First-principles data

LaMg$_{2}$PN$_{4}$ (I$\bar{4}$2m, #121) | r2SCAN+U, at the ground state's structure | estimated energy separation from the Ce³⁺ 5d state to the conduction band minimum 0.55 eV
Na5Gd4Si4O16F (I-4) | r2SCAN+U, at the ground state's structure | estimated energy separation from the Ce³⁺ 5d state to the conduction band minimum 0.27 eV